Simulation summary

1. ilmenite magnesium titanium trioxide: r2SCAN meta-GGA (remark: of the electrons alone, at long wavelengths) refractive index 2.08, linear birefringence 0.274; vs measured: refractive index = 2.19 (geikielite (hexagonal), mean index)
2. erbium ferrite (space group Pnma), r2SCAN+U relaxed structure: HSE06 hybrid DFT (remark: on the structure from r²SCAN+U, of the electrons alone, at long wavelengths) refractive index 2.22, linear birefringence 0.0576